1. Sn$_3$Mg$_8$Si in #221: r2SCAN meta-GGA (remark: doubtful: it includes the strain energy of another functional's geometry) mixing energy relative to Mg$_2$Si and Mg$_2$Sn in the Fm-3m structure 14.74 meV atom⁻¹